Formula	Method	Remark	Result
zinc germanium nitride (100) on top of beryllium oxide (10-10)	r²SCAN+rVV10	-	work per unit area to separate the interface into two free surfaces 0.869 J/m²; minimum distance across the interface d_min 1.78 Å; potential step due to the interface dipole 0.248 eV
fcc cobalt (111) on top of actinium oxide (0001)	r²SCAN+rVV10	this method failed a lab check: work of separation	work per unit area to separate the interface into two free surfaces 1.51 J/m²
nickel (001) coating on K-terminated potassium magnesium fluoride (001)	r²SCAN+rVV10	this method failed a lab check: a work of adhesion's change between two substrates	reversible work per unit area to separate the interface into two free surfaces 0.34 J/m²; work of adhesion (limited to the metal's work of cohesion) 0.34 J/m²; wetting angle θ 152 degrees
Hf3Si2 (110) on top of magnesium (10-11)	r²SCAN+rVV10	-	work per unit area to separate the interface into two free surfaces 2.62 J/m²; minimum distance across the interface d_min 2.91 Å; Φ(film) − Φ(substrate) 0.261 eV
calcium orthogermanate (100) on top of lithium zinc nitride (100)	r²SCAN+rVV10	-	work per unit area to separate the interface into two free surfaces 1.26 J/m²; minimum distance across the interface d_min 1.84 Å; potential step due to the interface dipole -2.50 eV
Fm-3m Au(111) on I4/mcm KN3(100), fit 2	r²SCAN+rVV10	this method failed a lab check: work of separation	work per unit area to separate the interface into two free surfaces 0.451 J/m²
Ba2NF (0001) on top of bismuth telluride (0001)	r²SCAN+rVV10	-	work per unit area to separate the interface into two free surfaces 0.42 J/m²; minimum distance across the interface d_min 3.20 Å
Pt3Si (110) on top of Ni3Sn4 (100)	r²SCAN+rVV10	-	work per unit area to separate the interface into two free surfaces 2.96 J/m²; minimum distance across the interface d_min 2.21 Å; Φ(film) − Φ(substrate) 1.07 eV
copper disulfide (100) on top of indium nitride (10-10)	r²SCAN+rVV10	this method failed a lab check: work of separation	work per unit area to separate the interface into two free surfaces 1.15 J/m²
tantalum (100) on top of NiSi3P4 (100)	r²SCAN+rVV10	this method failed a lab check: work of separation	work per unit area to separate the interface into two free surfaces 4.22 J/m²
Immm Nb3B4(001) on Fm-3m Ag(100)	r²SCAN+rVV10	-	work per unit area to separate the interface into two free surfaces 2.59 J/m²; minimum distance across the interface d_min 2.73 Å; Φ(film) − Φ(substrate) -0.31 eV
Immm Ti3B4(001) on I4/mcm Ni2B(101)	r²SCAN+rVV10	-	work per unit area to separate the interface into two free surfaces 4.75 J/m²; minimum distance across the interface d_min 2.20 Å; Φ(film) − Φ(substrate) -1.18 eV
sodium lutetium sulfide (10-14) on top of strontium titanate (110), fit 2	r²SCAN+rVV10	-	work per unit area to separate the interface into two free surfaces 0.969 J/m²; minimum distance across the interface d_min 2.15 Å; potential step due to the interface dipole 0.584 eV
Fm-3m AgBr(100) on R-3 CaSnO3(0001), fit 2	r²SCAN+rVV10	-	work per unit area to separate the interface into two free surfaces 0.710 J/m²; minimum distance across the interface d_min 2.30 Å; potential step due to the interface dipole 2.14 eV
lanthanum oxyfluoride (001) on top of magnesium cyanamide (01-12)	r²SCAN+rVV10	-	work per unit area to separate the interface into two free surfaces 1.01 J/m²; minimum distance across the interface d_min 1.94 Å; potential step due to the interface dipole 0.62 eV
copper (111) coating on TaN-terminated ε-TaN-type tantalum nitride (11−21)	r²SCAN+rVV10	-	reversible work per unit area to separate the interface into two free surfaces 2.62 J/m²; work of adhesion (limited to the metal's work of cohesion) 2.62 J/m²; wetting angle θ 66 degrees; film–substrate separation 1.99 Å
AuSn (10-11) on top of Ba2HfS4 (001)	r²SCAN+rVV10	this method failed a lab check: work of separation	work per unit area to separate the interface into two free surfaces 0.79 J/m²
YPt3 (100) on top of platinum manganese (001)	r²SCAN+rVV10	-	work per unit area to separate the interface into two free surfaces 5.52 J/m²; minimum distance across the interface d_min 2.66 Å; Φ(film) − Φ(substrate) 0.849 eV
Ga2AsP (100) [zincblende (110)] on top of orthorhombic barium titanate (100), fit 4	r²SCAN+rVV10	-	work per unit area to separate the interface into two free surfaces 0.753 J/m²; minimum distance across the interface d_min 1.93 Å; potential step due to the interface dipole 1.04 eV
Zn2PN3 (100) on top of zinc silicon nitride (010)	r²SCAN+rVV10	-	work per unit area to separate the interface into two free surfaces 3.71 J/m²; minimum distance across the interface d_min 1.84 Å; potential step due to the interface dipole -1.47 eV
I-42d CuInS2(110) on P21/m ZrSe3(001)	r²SCAN+rVV10	-	work per unit area to separate the interface into two free surfaces 0.381 J/m²; minimum distance across the interface d_min 2.89 Å; potential step due to the interface dipole 0.0716 eV
tetragonal molybdenum dioxide (100) on top of magnesium tantalate (101)	r²SCAN+rVV10	this method failed a lab check: work of separation	work per unit area to separate the interface into two free surfaces 1.93 J/m²
cubic zinc sulfide (110) on top of Sb2Te2Se (0001)	r²SCAN+rVV10	-	work per unit area to separate the interface into two free surfaces 0.26 J/m²; minimum distance across the interface d_min 3.49 Å; potential step due to the interface dipole 0.24 eV
chromium nitride (100) on top of YCuS2 (100)	r²SCAN+rVV10	-	work per unit area to separate the interface into two free surfaces 0.85 J/m²; minimum distance across the interface d_min 2.34 Å; potential step due to the interface dipole -1.03 eV